Computed values

Al2TiO5 [C2/c] by DFT-r2SCAN → cell volume V 300.5 Å³, number of atoms in the cell 32
Ta₄MoC₄ [I4/m] by DFT-r2SCAN → cell volume V 214.1 Å³, number of formula units Z 2, volume per atom 11.90 Å³
NiCu2 [Cmcm] by AM05 → cell volume V 131.4 Å³, number of atoms in the cell 12, volume per atom 10.95 Å³
Y₂Rh₄GaSi₃ [P4̄m2] by DFT-r2SCAN → cell volume V 166.5 Å³, number of formula units Z 1